Simulation summary

Calculations on a random alloy of V0.5Mn0.5O2 (P42/mnm) with HSE yield a calculated bandgap energy of 1.7 eV.
Calculations on orthorhombic TaCoB₂ (Pnma) with r²SCAN (remark: metallic, and in good metals electrons carry most of the heat) yield a K/G of 1.62, a longitudinal sound velocity v_L of 7.04 km s⁻¹, a shear wave velocity of 4.09 km s⁻¹, a mean acoustic wave velocity of 4.54 km s⁻¹, a θ_D of 641 K and a κ_L,min of 1.9 W/(m·K).
Calculations on monoclinic Li₃La₂CeS₆ (C2/m) with r²SCAN yield a main component V_zz of the EFG tensor at La of 4.25 ×10²¹ V/m², an asymmetry parameter η of the La EFG tensor of 0.02, a magnitude of C_Q(La) of 21.2 MHz and a position of the highest-frequency peak in the lanthanum NQR spectrum of 4.53 MHz.
With r²SCAN, we obtain for Fe6Ga (R-3m) a Fe 3d orbital occupancy per atom of 6.8, a barycentre of the filled part of the Fe 3d band referenced to the Fermi energy of -2.40 eV, a Ga 4s orbital occupancy per atom of 1.3, a barycentre of the filled part of the Ga 4s band referenced to the Fermi energy of -7.65 eV, a Ga 4p orbital occupancy per atom of 2.9 and a barycentre of the filled part of the Ga 4p band referenced to the Fermi energy of -3.82 eV.
Calculations on tetragonal NbVAu₂ (P4/mmm) (ε_biax = +1.5% in the (110) plane, all other strains zero) with rSCAN yield a DOS within ~0.2 eV of E_F of 1.109 states/eV per atom and an average Fermi velocity of 3.434 10⁵ m/s.
Calculations on Ca4PdCu (C2/c) with r²SCAN yield a small-sphere absorption in water over the 400–700 nm range of 52 μm²/μm³ and a small-sphere absorption in water over the 700–1350 nm range of 5.3 μm²/μm³.
Calculations on trigonal KNaCu₆S₄ (P3̄m1) with HSE yield a calculated bandgap energy of 2.0 eV.
Calculations on NiRhSe4 (Pca21) with r²SCAN yield a largest atomic magnetic moment of 1.07 μ_B, a magnetisation μ_0M of 0.00 T, a magnitude of the spin polarisation of the Fermi-level density of states of 0.00 % and an E(lowest non-FM order) − E(FM) of -46 meV per magnetic atom.
With r²SCAN+rVV10 with HSE06 band edges, we obtain for the V_Sb defect in trigonal GeSb₄Se₇ (P3̄m1) (Wyckoff position 2d (1/3, 2/3, 0.15)) a (0/-) acceptor level above the valence band of 0.00 eV, a (0/-) acceptor level below the conduction band of 0.39 eV, a (-/2-) double acceptor level above the valence band of 0.00 eV, a (-/2-) double acceptor level below the conduction band of 0.38 eV, a (2-/3-) triple acceptor level above the valence band of 0.01 eV and a (2-/3-) triple acceptor level below the conduction band of 0.38 eV.
With DD-RSH-CAM, we obtain for the Zn_In defect in rhombohedral indium(III) bromide (R3̄) (remark: further charges may be stable) a (+/-) transition level above the valence band of 1.65 eV and a (+/-) transition level below the conduction band of 3.43 eV.
Calculations on Bi12GaO20 (I23) with r²SCAN yield an elastic tensor component C11 of 123 GPa, an elastic tensor component C12 of 28.6 GPa and an elastic tensor component C44 of 20.4 GPa.
Calculations on trigonal PbInVCl₆ (P312) with r²SCAN+U+rVV10 yield a hull distance of 138 meV per atom, a density of 3.65 g/cm3 and a DFT+SOC formation energy of -1.244 eV per atom.